Simulation summary

With GGA-PBEsol, we obtain for SnGeSi6 (space group P3m1) (remark: without LO-TO splitting) a highest Γ-point phonon frequency of 476 cm^-1.

Calculations on V3Co4Zn (space group R-3m) with r²SCAN yield an atomic volume of 11.8 A^3/atom.

With r²SCAN, we obtain for Ba₃Cu₂In₉ (space group Immm) a formation energy of -0.38 eV atom⁻¹.

With r²SCAN, we obtain for AuPd₃Si₄Y₂ (space group P-4m2) a calculated E_gap of 0.00 eV.